Computed values

Q: What does r²SCAN give for Ir2ZrHfSr (#119)?
A: The modulus of elasticity in shear is 32.0 GPa, the elastic modulus is 88.0 GPa, the Poisson's coefficient ν is 0.38, the crystallographic density D_x is 10.8 g/cm³, the bulk modulus under hydrostatic loading is 119 GPa and the universal anisotropy index A^U is 0.62.

Q: What does r2SCAN+rVV10 give for C19H12CoN4O4 (#9)?
A: The mean Co Bader volume is 10.2 Å³, the mean C Bader volume is 9.8 Å³, the mean O Bader volume is 17.0 Å³, the mean N Bader volume is 12.2 Å³ and the mean H Bader volume is 5.8 Å³.

Q: What does r²SCAN give for AlPdNb (#63)?
A: The per-atom electron population of the occupied Nb(4d) states is 4.3, the Nb 4d-band center vs. E_F (occupied states) is -2.29 eV, the per-atom electron population of the occupied Pd(4d) states is 9.2, the Pd 4d-band center vs. E_F (occupied states) is -3.95 eV, the per-atom electron population of the occupied Al(3p) states is 2.2 and the Al 3p-band center vs. E_F (occupied states) is -3.57 eV.

Task: estimate the r²SCAN result for Mo5NbTa2 (#139).
Answer: modulus of elasticity in shear 99.2 GPa, elastic modulus 262 GPa, Poisson's coefficient ν 0.32, crystallographic density D_x 11.8 g/cm³, bulk modulus under hydrostatic loading 246 GPa and universal anisotropy index A^U 0.39

Q: What does r2SCAN+rVV10 shifted to the HSE06 gap give for C16H24O6 (#2)?
A: The E_onset (direct absorption, α = 1/μm) is 4.57 eV, the computed absorption onset relative to the band gap is 0.26 eV, the E_onset (direct absorption, α = 10/μm) is 4.58 eV, the 589 nm absorption coefficient due to k-conserving transitions is 0.00 per μm and the ideal PCE at 0.5 μm absorber thickness (direct transitions only) is 0.0 %.

Q: What does r²SCAN give for InAl3Ga2N6 (Cm) (+3% biaxial strain in the (001) plane) (remark: without LO-TO splitting)?
A: The ω_max(Γ) is 708 1/cm.

Q: What does r²SCAN give for Sn4Ni2Sr3 (#12)?
A: The stiffness matrix element C44 is 30.1 GPa, the stiffness matrix element C55 is 19.6 GPa, the stiffness matrix element C66 is 32.0 GPa, the stiffness matrix element C15 is 6.8 GPa, the stiffness matrix element C25 is -3.1 GPa and the stiffness matrix element C35 is 1.3 GPa.

Task: estimate the PET-MAD-S 1.6 (machine-learned potential) result for IrBa2O4 (#139) (+1% biaxial strain in the (110) plane).
Answer: volume 15.5 Å³ per atom

Task: estimate the r²SCAN result for NbSeBr (#160).
Answer: m_h* (ab plane) 5.5 m₀ and m*_h,∥c 19 m₀

Task: estimate the r²SCAN result for FeSc2 (#139).
Answer: ⟨μ_spin(Fe)⟩ within atomic spheres 0.36 Bohr magnetons

Q: What does r2SCAN+rVV10 shifted to the HSE06 gap give for C18H16Br2N4 (#14)?
A: The computed absorption onset relative to the band gap is 0.36 eV, the E_onset (direct absorption, α = 10/μm) is 2.94 eV and the 589 nm absorption coefficient due to k-conserving transitions is 0.00 per μm.

Task: estimate the r²SCAN result for Rh4BaNaP4 (#65).
Answer: reflectance dip wavelength 580 nm and dip reflectivity R_dip 37 %

Q: What does r²SCAN give for SnSrTl2O6 (#146)?
A: The CBM effective mass is 0.24 m₀.

Task: estimate the r2SCAN+rVV10 result for GaNiTe (#166).
Answer: mean Ni Bader volume 13.6 Å³, mean Ga Bader volume 14.4 Å³ and mean Te Bader volume 29.5 Å³

Q: What does vdW-DF3-opt2 give for smithsonite (ZnCO3) (#167)?
A: The isotropic modulus of rigidity is 54.9 GPa, the Young's modulus (isotropic average) is 144 GPa, the isotropic Poisson's ratio is 0.312, the elastic constant C11 is 252 GPa, the elastic constant C12 is 112 GPa and the elastic constant C13 is 79.0 GPa.

Q: What does HSE give for Mg replacing Na in TiNaCsO3 (#63) (remark: further charges may be stable)?
A: The (+/0) thermodynamic transition level above the valence band edge is 4.52 eV and the (+/0) thermodynamic transition level below the conduction band edge is 0.64 eV.

Task: estimate the r²SCAN result for Zr5GeBi3 (#193).
Answer: N(E_F) 0.53 per eV per atom

Task: estimate the GW (G0W0@r2SCAN) result for ZnNa2Br4 (#62) (start: r²SCAN).
Answer: computed VBM–CBM gap 6.66 eV

Q: What does r²SCAN give for Al2Ni6Nb3 (#229)?
A: The volume-normalized absorption cross section of a small nanosphere in water (400–700 nm) is 12 μm²/μm³ and the volume-normalized absorption cross section of a small nanosphere in water (700–1350 nm) is 4.2 μm²/μm³.

Q: What does r²SCAN give for UBaNaN3 (#15)?
A: The Ba quadrupolar coupling constant C_Q (absolute value) is 29.3 MHz, the highest Ba NQR frequency is 14.8 MHz, the principal EFG component V_zz at the U site is 62.8 ×10²¹ V/m² and the asymmetry parameter of the electric field gradient at U is 0.35.

Q: What does r2SCAN+rVV10 give for amorphous Ti-Bi-O (cation ratio Ti:Bi = 85:15) (remark: a learned potential made the glass)?
A: The mass density ρ_m is 4.86 g/cm³.

Task: estimate the r2SCAN+U result for Y2CoPdO6 (P21/c).
Answer: rms vibrational amplitude of Pd in the a direction at 298 K 0.055 Å, rms displacement u_rms of Pd along [010] at T = 298 K 0.053 Å, u_rms of Pd along c at 298 K 0.055 Å, rms vibrational amplitude of O in the a direction at 298 K 0.079 Å, rms displacement u_rms of O along [010] at T = 298 K 0.076 Å and u_rms of O along c at 298 K 0.082 Å

Q: What does r2SCAN+SOC give for IrCoHf2 (#123)?
A: The anisotropy constant K is 2.78 MJ/m³, the MCA energy is 1.2 meV per magnetic atom, the magnetic anisotropy field H_K is 25 T, the dimensionless magnetic hardness (κ) is 6.68, the theoretical maximum energy product is 16 kJ/m³ and the spin contribution to the magnetization is 0.28 T.

Task: estimate the r²SCAN result for YMg7Ni5 (Imm2).
Answer: CIELAB lightness L* 79, CIELAB red-green coordinate a* 5, colour coordinate b* 0.00 and chroma in the CIE L*a*b* colour space 5